Simulation summary

When a monoclinic Pt$_{6}$Si$_{5}$(001)/monoclinic LaVO$_{4}$(010) junction is calculated with r²SCAN+rVV10, the smallest cross-interface atomic separation is 1.70 Å and the interface dipole potential is 1.04 eV.

We ran r2SCAN on ZnIrCoTi (F-43m) and found that its magnetic moment is 0.00 μB per atom.